We ran HSE on Ga on In's site next to a vacancy of In in bixbyite In2O3 (Ia-3) (remark: shallow levels aren't counted) and found that its lowest stable net charge is -3 e. We ran r²SCAN+rVV10 on rhombohedral Bi₃Se₄(0001) on tetragonal IrO₂(110) and found that its ideal work of separation (W_sep) is 1.66 J/m², its minimum distance across the interface d_min is 2.13 Å and its ΔΦ (Bi₃Se₄ relative to IrO₂) is -1.17 eV.